{"formula": "spinel Fe2MnO4", "xc": "r²SCAN", "unit-cell volume [Å³]": 606.5, "number of formula units Z": 8}
{"formula": "Mo3NbTa2", "sg": "P4/mmm", "xc": "PET-OMat-S (machine-learned potential)", "unit-cell volume (Z = 1) [Å³]": 101.2}
{"formula": "Hg4MgS5", "sg": "R-3m", "xc": "N12", "unit-cell volume (hexagonal axes) [Å³]": 602.2, "number of formula units Z": 3}
{"formula": "NbTi2Zn", "sg": "I4/mmm", "xc": "PET-OMat-S (machine-learned potential)", "unit-cell volume [Å³]": 132.8, "number of formula units Z": 2}
{"formula": "epsilon-NTi2", "xc": "HSE06", "unit-cell volume [Å³]": 72.39, "number of atoms in the cell": 6}
{"formula": "Cl6CsSn2Tl", "sg": "P4/mmm", "xc": "PBEsol", "unit-cell volume (Z = 1) [Å³]": 328.5, "volume per atom [Å³]": 32.85}
{"formula": "Ga2PN", "sg": "P4/mmm", "xc": "optB88-vdW", "unit-cell volume [Å³]": 55.40, "number of formula units Z": 1}
{"formula": "CrF7Ta", "sg": "Imma", "xc": "r²SCAN+rVV10", "unit-cell volume (36 atoms) [Å³]": 565.6, "volume per atom [Å³]": 15.71}
{"formula": "Co3Ta2V", "sg": "P63/mmc", "xc": "PBEsol", "unit-cell volume (12 atoms) [Å³]": 153.7}
{"formula": "Al3La2Zn", "sg": "R-3m", "xc": "r²SCAN", "unit-cell volume (hexagonal axes, 18 atoms) [Å³]": 394.8, "volume per atom [Å³]": 21.93}
{"formula": "Al2MnSi", "sg": "P42nm", "xc": "r²SCAN", "unit-cell volume [Å³]": 236.3, "number of formula units Z": 4}
{"formula": "cubic Laves phase Al2La", "sg": "Fd-3m", "xc": "r²SCAN", "unit-cell volume [Å³]": 536.4, "number of formula units Z": 8}
{"formula": "SnGe3", "sg": "P63mc", "xc": "LDA", "unit-cell volume [Å³]": 202.9, "number of formula units Z": 2, "volume per atom [Å³]": 25.36}
{"formula": "B4CeRe4", "sg": "P42/n", "xc": "r²SCAN", "unit-cell volume [Å³]": 233.5, "number of atoms in the cell": 18}
{"formula": "Mg2TeO5", "sg": "Cmcm", "xc": "r²SCAN", "unit-cell volume [Å³]": 389.8, "number of atoms in the cell": 32}
{"formula": "KSr2GaO4", "sg": "Cmcm", "xc": "r²SCAN", "unit-cell volume [Å³]": 542.1, "number of atoms in the cell": 32}